DFT results

compound & symmetry & case & theory & remark & result \\
\hline
rhombohedral AuSr₂P & R3m & - & WC & doubtful & hole conductivity effective mass (directional harmonic mean) 1.641 m0 \\
Sc2In2AlN5 & C2/m & - & DFT (PBEsol) & - & hole conductivity effective mass (directional harmonic mean) 0.714 m0; modulus of rigidity (Hill average) 125.4 GPa; Hill Young's modulus EH 311.4 GPa; isotropic Poisson ratio (VRH) 0.241; aggregate compressional wave velocity VP 7.717 km s⁻¹ \\
tetragonal HgPb₂S₂Te & I-4m2 & - & DFT (PBEsol) & - & hole conductivity effective mass (directional harmonic mean) 0.515 m0 \\
cubic CsSbN₂ & Fd-3m & - & TASK & doubtful & hole conductivity effective mass (directional harmonic mean) 1.500 m0 \\
rock-salt strontium oxide & - & - & DFT (PBEsol) & - & hole conductivity effective mass (directional harmonic mean) 0.802 m0 \\
orthorhombic Zn₂HgTe₃ & Imm2 & - & DFT-LDA & - & hole conductivity effective mass (directional harmonic mean) 0.116 m0; modulus of rigidity (Hill average) 21.81 GPa; Hill Young's modulus EH 57.42 GPa; isotropic Poisson ratio (VRH) 0.316; aggregate compressional wave velocity VP 3.469 km s⁻¹ \\
SiO2 & Ama2 & - & optB88-vdW & - & hole conductivity effective mass (directional harmonic mean) 4.243 m0 \\
orthorhombic thiophosphoryl fluoride (PSF₃) & Pmn2₁ & at 8 GPa & AK13 & - & hole conductivity effective mass (directional harmonic mean) 2.051 m0 \\